DFT results

Calculations on CaPbVCl6 [P-31c] with r2SCAN+U+rVV10 yield a largest spin moment within a sphere of 2.49 μB.
Calculations on triclinic silver titanium oxide AgTiO₃ [P1̄, #2] with r²SCAN yield a largest spin moment within a sphere of 0.27 μB.
With r2SCAN+rVV10, we obtain for Bi2CrSe4Cl [C2/m] a largest spin moment within a sphere of 2.95 μB.
Calculations on orthorhombic dichromium pentoxide [Cmcm, #63] with r2SCAN+U+rVV10 yield a largest spin moment within a sphere of 0.74 μB, a mean spin splitting in the top 1 eV of filled states of 0.002 eV, a mean spin splitting in the bottom 1 eV of empty states of 0.007 eV and a best other order less best altermagnet of 0.1 meV per magnetic atom.